Crystal, Symmetry, Theory, Result
SnZnMgSe4, "I-4, No. 82", r2SCAN+rVV10, volume of the unit cell (14 atoms) 368.1 Å³; volume per atom 26.29 Å³
PdFe3B2, "Fmm2, No. 42", DFT-r2SCAN, unit cell volume 237.7 Å³; number of formula units Z 4
AlIn2NAs2, "P3m1, No. 156", DFT-r2SCAN, unit cell volume (Z = 1) 130.9 Å³
Sn4Cu2La3, "C2/m, No. 12", HISS, unit-cell volume (Z = 2) 477.0 Å³
Ta2C, R-3m, SevenNet-0 (machine-learned potential), cell volume V (hexagonal axes) 126.5 Å³; number of atoms in the cell 9
Nb2Ru6B, Fm-3m, r2SCAN+rVV10, unit cell volume (36 atoms) 489.6 Å³; volume per atom 13.60 Å³
HgNa2Cs2As2, "R-3m, No. 166", LAK, "conventional cell volume (hexagonal axes, 21 atoms) 827.1 Å³"
CSi11, "Pmm2, No. 25", PET-OMAD-S (machine-learned potential), unit cell volume 216.8 Å³; number of atoms in the cell 12
Zn3Sc, "P63/mmc, No. 194", PET-MAD-S 1.6 (machine-learned potential), volume of the unit cell 129.0 Å³; number of formula units Z 2; volume per atom 16.13 Å³
PtNi3Nb8, "C2/m, No. 12", DFT-PBEsol, volume of the conventional unit cell (Z = 2) 371.1 Å³; volume per atom 15.46 Å³
Nb5UB4, "P4/m, No. 83", DFT-PBE, conventional cell volume 132.2 Å³; number of formula units Z 1
rocksalt MgS, "Fm-3m, No. 225", PBE+D3(BJ), volume of the unit cell (8 atoms) 139.7 Å³